Compound	Symmetry	Functional	Result
CoNi2Sb3Sc3	P3m1	r²SCAN	unit cell volume (Z = 1) 168.2 Å³; volume per atom 18.69 Å³
K2Mg2O7Si2	P-31m	HSE	volume of the conventional unit cell (13 atoms) 147.9 Å³